Within Pollmann-Büttner model on r2SCAN+rVV10, with the ions' screening, NaHgSbSe₃ [No. 198] is found to have a direct excitonic binding energy corrected for screening by lattice polarization of 0.1121 eV and a radius of the direct exciton with lattice screening of 8.0 angstrom.

Within Pollmann-Büttner model on r2SCAN+rVV10, with the ions' screening, CsNaTe [Pnma] is found to have a direct excitonic binding energy corrected for screening by lattice polarization of 0.0830 eV and a radius of the direct exciton with lattice screening of 13.0 angstrom.

Within Pollmann-Büttner model on r2SCAN+rVV10, with the ions' screening, Y2CF2 [P-3m1] is found to have a direct excitonic binding energy corrected for screening by lattice polarization of 0.0313 eV and a radius of the direct exciton with lattice screening of 9.2 angstrom.